r2SCAN with HSE06 band edges gives a nickel-for-aluminum substitution in BaSr<sub>2</sub>AlO<sub>4</sub>F (space group I4/mcm) a transition level ε(2-/3-) measured from the VBM of 5.54 eV and a transition level ε(2-/3-) measured down from the CBM of 0.57 eV.
HSE06 hybrid DFT predicts that interstitial H in BaY2O4 (space group Pnma) has a transition level ε(1+/1-) measured from the VBM of 3.77 eV and a transition level ε(1+/1-) measured down from the CBM of 1.08 eV.
HSE06 hybrid DFT predicts that the silicon–nitrogen complex (Si<sub>Ga</sub>–N<sub>O</sub>) in beta-gallia (space group C2/m) has a transition level ε(2+/1+) measured from the VBM of 0.95 eV, a transition level ε(2+/1+) measured down from the CBM of 3.24 eV, a transition level ε(1+/0) measured from the VBM of 1.91 eV and a transition level ε(1+/0) measured down from the CBM of 2.28 eV.
DD-RSH-CAM gives a tin-for-bismuth substitution in LuBi<sub>3</sub>O<sub>6</sub> (space group R-3) a transition level ε(1+/1-) measured from the VBM of 3.06 eV and a transition level ε(1+/1-) measured down from the CBM of 1.04 eV.
r2SCAN with HSE06 band edges gives a missing arsenic atom in CdSiAsP (space group I2<sub>1</sub>2<sub>1</sub>2<sub>1</sub>) (remark: further charges may be stable) a transition level ε(3+/1+) measured from the VBM of 0.06 eV, a transition level ε(3+/1+) measured down from the CBM of 1.78 eV, a transition level ε(1+/0) measured from the VBM of 0.54 eV, a transition level ε(1+/0) measured down from the CBM of 1.31 eV, a transition level ε(0/1-) measured from the VBM of 0.86 eV and a transition level ε(0/1-) measured down from the CBM of 0.98 eV.
r2SCAN with HSE06 band edges gives oxygen-site carbon in monoclinic AgSnO(PO4) (space group C2/c) (site 8f at 0.18 0.42 0.9) a transition level ε(1+/0) measured from the VBM of 0.94 eV, a transition level ε(1+/0) measured down from the CBM of 2.25 eV, a transition level ε(0/1-) measured from the VBM of 2.02 eV, a transition level ε(0/1-) measured down from the CBM of 1.17 eV, a transition level ε(1-/2-) measured from the VBM of 2.94 eV and a transition level ε(1-/2-) measured down from the CBM of 0.25 eV.
r2SCAN+rVV10 with HSE06 band edges gives an antimony-on-germanium antisite defect in Ba<sub>2</sub>GeSb<sub>4</sub>S<sub>10</sub> (space group P4<sub>2</sub>/mbc) a transition level ε(1+/1-) measured from the VBM of 1.19 eV and a transition level ε(1+/1-) measured down from the CBM of 0.67 eV.
r2SCAN with HSE06 band edges predicts that a cobalt-for-zirconium substitution in CaY<sub>2</sub>ZrO<sub>6</sub> (space group R3) (remark: further charges may be stable) has a transition level ε(1-/2-) measured from the VBM of 3.18 eV, a transition level ε(1-/2-) measured down from the CBM of 3.05 eV, a transition level ε(2-/3-) measured from the VBM of 5.47 eV and a transition level ε(2-/3-) measured down from the CBM of 0.76 eV.
r2SCAN with HSE06 band edges gives an oxygen-for-arsenic substitution in Zn<sub>2</sub>Sn<sub>2</sub>AsP<sub>3</sub> (space group C2) a transition level ε(1+/1-) measured from the VBM of 0.78 eV and a transition level ε(1+/1-) measured down from the CBM of 0.61 eV.
HSE06 hybrid DFT gives a missing oxygen atom in BaV<sub>2</sub>TeO<sub>8</sub> (space group P2<sub>1</sub>/c) (Wyckoff 4e, x = 0.37, y = 0.54, z = 0.95) a transition level ε(2+/1+) measured from the VBM of 2.38 eV and a transition level ε(2+/1+) measured down from the CBM of 1.50 eV.
DD-RSH-CAM predicts that a carbon-for-gallium substitution in RuGa<sub>3</sub> (space group P4<sub>2</sub>/mnm) (on the 4c site with fractional coordinates (0, 0.5, 0)) (remark: further charges may be stable) has a transition level ε(1+/0) measured from the VBM of 0.58 eV and a transition level ε(1+/0) measured down from the CBM of 0.00 eV.
DD-RSH-CAM gives a nitrogen-for-oxygen substitution in cubic double perovskite barium magnesium tungstate (remark: further charges may be stable) a transition level ε(3+/2+) measured from the VBM of 0.99 eV, a transition level ε(3+/2+) measured down from the CBM of 4.54 eV, a transition level ε(2+/1+) measured from the VBM of 2.18 eV, a transition level ε(2+/1+) measured down from the CBM of 3.35 eV, a transition level ε(1+/1-) measured from the VBM of 2.48 eV and a transition level ε(1+/1-) measured down from the CBM of 3.05 eV.